First-principles data

## IrLiCsCl6 (space group P312)
rev-vdW-DF2 results
electronic DOS in a window of about ±0.2 eV centered on the Fermi energy: 0.758 states/eV per atom
spin polarization near the Fermi level: -76.42 %
highest spin magnetic moment among all atomic sites: 0.597 μ_B